DFT results

[HSE06 + spin-orbit coupling] ZrPtSi in Pnma: intrinsic a-axis conductivity per unit relaxation time (σ_a/τ) at T = 300 K = 14 ×10¹⁸ per Ω m s, intrinsic a-axis conductivity per unit relaxation time (σ_a/τ) at T = 600 K = 16 ×10¹⁸ per Ω m s, intrinsic a-axis conductivity per unit relaxation time (σ_a/τ) at T = 900 K = 19 ×10¹⁸ per Ω m s, σ_bb/τ at zero doping and T = 300 K = 30 ×10¹⁸ per Ω m s, σ_bb/τ at zero doping and T = 600 K = 36 ×10¹⁸ per Ω m s, σ_bb/τ at zero doping and T = 900 K = 44 ×10¹⁸ per Ω m s
[r2SCAN] TiRhSi in Pnma: pressure coefficient of the highest-frequency mode = 3.4 cm-1/GPa, −d ln ω_max/d ln V = 1.62, minimum of −∂ln ω_i/∂ln V over modes with ω_i ≥ 50 cm-1 = 1.2, bulk modulus (K) = 201 GPa
[r2SCAN] TiMo2Ga2 in P4/mbm, #127: imaginary part of the interband dielectric function at 3 eV = 18, imaginary part of the interband dielectric function at 5 eV = 12
[r²SCAN shifted to the HSE06 gap + spin-orbit coupling] C10H10Cl4I2N2O2U in C2/m, #12: real part of the refractive index at 589 nm with the electric field 43° off the a axis = 1.64, refractive index at 589 nm for light polarized along b = 1.83, index of refraction at 589 nm for light polarized 30° from the c-axis = 2.03
[HSE06] Y2CF2 in P-3m1, #164: computed smallest direct band-gap energy E_g,dir = 2.15 eV, computed band gap with SOC = 1.95 eV
[r²SCAN+rVV10] (SBr3)(AsF6) in P2_1/c, #14: ΔE_f = -1.5 eV per atom
[r²SCAN+rVV10] CdSiSb2 in I-42d, #122: in-plane (ab) electron effective mass = 0.068 m_e, electron mass parallel to the c-axis = 0.054 m_e
[r²SCAN shifted to the HSE06 gap] LiGa(CO3)2 in R-3: n(0) = 1.71, electronic dielectric constant = 2.94, index of refraction at 589 nm = 1.73, static electronic birefringence = 0.214, birefringence at 589 nm = 0.225, V-number = 62
[r2SCAN] Ba2NbWN5 in Cmc2_1, #36: shortest W–N distance = 1.78 Å, shortest Nb–N distance = 1.81 Å, shortest Ba–N distance = 2.75 Å
[r2SCAN] LiGaSi2O6 clinopyroxene in C2/c, #15: ΔE_f = -2.7 eV per atom
[r2SCAN] Ti2FeNi9 in P4/mmm: density of states at the Fermi level = 0.35 per eV per atom
[r²SCAN+U+rVV10] KNpVBr6 in P-31c, #163: net spin moment = 0.0 μ_B/atom
[HSE06] MgMn2(PO4)2 in Amm2, #38: computed smallest direct band-gap energy E_g,dir = 4.88 eV
[PBEsol] Mg2AlSn in I4/mmm, #139: minimum optical phonon frequency ω_min at the Γ point (imaginary modes negative) = 133.1 1/cm, phonon resistivity ρ_ph perpendicular to c at T = 300 K = 6.156 micro-ohm cm, phonon contribution to the c-axis resistivity at 300 K = 9.106 micro-ohm cm, electron-phonon mass enhancement parameter λ = 0.525, conduction-electron mean free path at 300 K = 11.97 nm
[r²SCAN+U] Ra2CrNbO6 in P6_3/mmc, #194: ΔE_f = -3.0 eV per atom
[r2SCAN] MgPd4Pt in Cmmm, #65: atomic volume = 15 Å3/atom
[r²SCAN+rVV10] ScVSi in P4/nmm, #129 (remark: the magnetic order is undecided): net spin moment = 0.2 μ_B/atom
[r²SCAN and r²SCAN+rVV10] Ba(OH)I·4H2O in P-1, #2: electronic dielectric constant = 2.69, ε_ion = 5.03, refr. index = 1.64, birefringence Δn = 0.021, optical reflectivity at photon energies below E_g = 0.059, electronic polarizability volume = 16.4 Å³ per formula unit
[r2SCAN] Zr6N in P-31m, #162: superconducting pairing gap = 0.42 meV, superconducting gap spread = 77 %, London penetration length = 100 nm, coherence length in the superconducting state = 75 nm, γ (with electron-phonon mass enhancement) = 23 mJ/(K² mol of formula units), N(E_F) for both spins = 0.87 per eV per atom
[PBEsol] VTiSi2C4 in P3m1, #156: Voigt–Reuss–Hill shear modulus = 71.09 GPa, VRH Young's modulus = 191.1 GPa, C11 = 370.0 GPa, C12 = 128.7 GPa, C13 = 117.1 GPa, C33 = 368.3 GPa
[r2SCAN] MgCo2Si in P4/mmm, #123: Bader partial charge averaged over Mg sites = 1.56 e, Bader partial charge averaged over Co sites = -1.01 e, Bader partial charge averaged over Si sites = 0.47 e
[r²SCAN shifted to the HSE06 gap] RbCoNpN3 in P-1, #2: computed absorption edge offset above E_g = 0.05 eV, photon energy at which the direct absorption coefficient reaches 10 μm⁻¹ = 1.04 eV, direct absorption coefficient at 589 nm = 27 per μm, limiting efficiency of a 0.5-micrometre-thick solar cell based on the direct absorption spectrum = 29.7 %
[r2SCAN] AcAg(SeO4)2 in P-1: electric field gradient (EFG) V_zz at silver nuclei = 4.20 ×10²¹ V/m², asymmetry parameter η of the Ag EFG tensor = 0.91, electric field gradient (EFG) V_zz at actinium nuclei = -7.25 ×10²¹ V/m², asymmetry parameter η of the Ac EFG tensor = 0.64
[r²SCAN+rVV10] SrAg5(0001) (P6/mmm)/Ru(0001) (P6_3/mmc): ideal work of separation = 2.77 J m⁻², shortest interfacial contact distance = 2.63 Å, work function of the film minus that of the substrate = -1.42 eV
[r²SCAN+rVV10] Sr14Nb6O29 in P1, #1: atomic volume = 15 Å3/atom
[r2SCAN] La2MnCuAs2O2 in P-4m2, #115, at a temperature of 600 K: phonon frequency at 50% of cumulative κ_lat (grain size 100 nm) = 73 1/cm, phonon frequency at 90% of cumulative κ_lat (grain size 100 nm) = 365 1/cm
[r2SCAN] ScAu2Sn in Cmcm, #63: volume-normalized absorption cross section of a small nanosphere in water (400–700 nm) = 13 μm²/μm³, volume-normalized absorption cross section of a small nanosphere in water (700–1350 nm) = 4.3 μm²/μm³
[r2SCAN] NiRhAs in Pnma, #62: avg. Im ε_inter for λ from 800 to 2500 nm = 30
[r2SCAN] MgGa2F6 in C2/c, #15, (010) slab, terminated by 2 F over 2 F and Mg: surface energy γ = 0.3 J m⁻²
[r2SCAN] Sr2Cu4SnGe3 in P-4m2, #115: reflection dip wavelength λ_dip = 460 nm, reflectivity at the dip = 28 %
[r2SCAN] YSc2Ag4Si4 in Immm, #71: elastic tensor component C11 = 184 GPa, elastic tensor component C12 = 75.5 GPa, elastic tensor component C13 = 59.3 GPa, elastic tensor component C22 = 179 GPa, elastic tensor component C23 = 72.6 GPa, elastic tensor component C33 = 200 GPa
[r²SCAN+rVV10] La6SeS5 in C2/m: imaginary part of the interband dielectric function at 3 eV = 2.3, imaginary part of the interband dielectric function at 5 eV = 4.3